Computed values

r2SCAN+U+rVV10 run on LiTlFe2Br8 (space group No. 12) finished: distance to the next valence band of its spin = 0.00 eV
r2SCAN run on Hf3Ni2Pd2As4 (space group No. 6) finished: resistivity times mean free path along worst axis = 287 ×10⁻¹⁶ Ω m²
r2SCAN+rVV10 run on Cs2KAmBr6 (space group No. 225) finished: volume = 40.7 Å³/atom
r2SCAN with HSE06 band edges run on MgZn7O8 (space group P3m1), interstitial O (remark: further charges may be stable) finished: zero phonon line (electron capture at charge +1) = 2.02 eV, relaxation energy (electron capture at charge +1) = 0.33 eV, mean phonon energy (electron capture at charge +1) = 76 meV, lower bound on the Huang Rhys factor (electron capture at charge +1) = 4.3, classical barrier to nonradiative capture (electron capture at charge +1) = 2.19 eV, emission peak if radiative (electron capture at charge +1) = 1.70 eV
r2SCAN run on Ta5CuS (space group No. 216) finished: states at Fermi level with spin-orbit coupling = 0.36 per eV per atom, cohesive energy with spin-orbit coupling = 6.65 eV/atom
r2SCAN run on GdZnPO (space group R-3m), at 600 K finished: frequency below which heat is carried (50%) = 50 cm-1, frequency below which heat is carried (90%) = 118 cm-1
r2SCAN+rVV10 run on CaIn2Te4 (space group No. 97), for T = 300 K finished: median speed (heat carriers along the worst direction) = 1.1 km/s, median lifetime (heat carriers along the worst direction) = 4.5 ps
PBEsol run on Mo7Ag (space group No. 123) (remark: without LO-TO splitting) finished: top optical phonon = 278 cm-1
r2SCAN run on Fe4Co (space group No. 139) finished: elastic constant (C11) = 276 GPa, elastic constant (C12) = 157 GPa, elastic constant (C13) = 144 GPa, elastic constant (C33) = 261 GPa, elastic constant (C44) = 126 GPa, elastic constant (C66) = 123 GPa
the study of doping limits (r2SCAN+rVV10, against HSE06's band edges) run on Bi2SeS2 (space group No. 166) finished: n-type doping limit below the conduction-band bottom = -0.18 eV, p-type doping limit above the valence-band top = 0.37 eV
r2SCAN+U run on K2MoCl4F2 (space group P-1) finished: nearest neighbours (Mo–F) = 1.94 Å, nearest neighbours (Mo–Cl) = 2.38 Å, nearest neighbours (K–F) = 2.75 Å
r2SCAN run on Ba3Sr4O7 (space group No. 71) finished: gap slope with pressure = -21.5 meV/GPa, computed gap slope with log volume = 1.78 eV, computed least direct gap slope with log volume = 1.95 eV, hydrostatic bulk modulus = 82.5 GPa
r2SCAN run on RhAg7 (space group Fm-3m) finished: states at the Fermi level per eV per atom of its element (Rh 4d) = 1.03, states at the Fermi level per eV per atom of its element (Ag 4d) = 0.059
LDA run on KSbS2 (space group No. 164) finished: mean electron mass = 0.21 m_e
r2SCAN run on Ni4Zn3Sn (space group No. 139) finished: field gradient Vzz (Ni) = -1.09 ×10²¹ V/m², field gradient's asymmetry (Ni) = 0.11, quadrupole coupling size (Ni) = 4.27 MHz, highest NQR line (Ni) = 2.14 MHz, field gradient Vzz (Sn) = -4.05 ×10²¹ V/m², field gradient's asymmetry (Sn) = 0.00
r2SCAN+rVV10 run on CrUSe4 (space group No. 10) finished: exfoliation energy = 18.5 meV/Å²
r2SCAN+rVV10 run on K2BiHCl6 (space group No. 1) finished: electrons per atom (filled shells, K 3p) = 6.0, band centre from the valence band top (filled shells, K 3p) = -11.42 eV, electrons per atom (filled shells, Bi 6s) = 2.0, band centre from the valence band top (filled shells, Bi 6s) = -8.71 eV, electrons per atom (filled shells, Bi 6p) = 1.8, electrons per atom (filled shells, H 1s) = 0.5
r2SCAN+U+rVV10 run on Mn3GeBr8 (space group R-3m) finished: electron mass (in the ab plane) = 1.1 m_e, electron mass (along c) = 19 m_e
r2SCAN run on Er3Cu4Sn4 (space group C2/m) finished: absorption of a small sphere in water (400 to 700 nm) = 12 μm²/μm³, absorption of a small sphere in water (700 to 1350 nm) = 4.8 μm²/μm³
r2SCAN+SOC run on Sr2ZnAsP (space group No. 36) finished: valence spin splitting = 0.00 meV, valence spin splitting coefficient α = 0.14 eV Å, conduction spin splitting = 0.00 meV, conduction spin splitting coefficient α = 0.10 eV Å
r2SCAN run on Ca2Cu3AgGa4 (space group No. 115) finished: colour CIELAB (L*) = 90, colour CIELAB (a*) = -2, colour CIELAB (b*) = 7, colour CIELAB (C*) = 7
r2SCAN run on Nb13Ru3 (space group Amm2) finished: interband ε2 (0.5 eV) = 105, interband ε2 (0.75 eV) = 67, interband ε2 (1 eV) = 55, interband ε2 (1.25 eV) = 47, interband ε2 (1.5 eV) = 38, interband ε2 (2 eV) = 30
r2SCAN+U run on cobalt hydroxychloride (space group No. 12) finished: magnetisation = 0.36 T
PBEsol run on LaGe2NbO8 (space group I-4) finished: elastic Debye temperature = 457.5 K
TPSS run on Pb2MgSn2S5 (space group No. 166) (remark: doubtful: it includes the strain energy of another functional's geometry) finished: energy of formation = -0.69 eV/atom
a dielectric-dependent hybrid+SOC run on β-Ga2O3/β-Al0.75Ga1.25O3 on β-Al0.5Ga1.5O3(001) finished: electron barrier from the first layer into the second = 0.666 eV, computed first layer's gap = 5.150 eV, computed second layer's gap = 5.868 eV
HSE06+SOC run on Ca2In2S5 (space group No. 164), conduction electrons finished: Seebeck coefficient at 300 K (doping 1e+18 per cm³) = -318 μV/K, Seebeck coefficient at 300 K (doping 1e+19 per cm³) = -142 μV/K, Seebeck coefficient at 300 K (doping 1e+20 per cm³) = -37 μV/K
r2SCAN+rVV10 run on SrMg2Bi2 (space group P-3m1), at 600 K finished: lattice thermal conductivity (a) = 2.6 W/(m K), lattice thermal conductivity (b) = 2.6 W/(m K), lattice thermal conductivity (c) = 2.5 W/(m K)
r2SCAN+rVV10 run on Cmcm NiB(010) on Fm-3m Na2Te(110) finished: shortest distance across = 2.73 Å, interface dipole = 2.14 eV
r2SCAN+SOC run on V4Pd5 (001) (space group No. 139), 5.5 Å slab finished: density of states within about 0.2 eV of the Fermi level = 1.118 states/eV per atom
r2SCAN with HSE06 band edges run on CdO (space group Fm-3m), Y on Cd's site, in the growth that favours it most (remark: further charges may be stable; Its formation energy is below zero at every Fermi level, so either the crystal takes up this defect in bulk, or a competing phase that would limit it isn't listed) finished: formation energy with Fermi level at valence band top (charge +1) = -2.00 eV
PBEsol run on Pt2AuCu3 (space group No. 123) finished: energy of formation = -0.10 eV/atom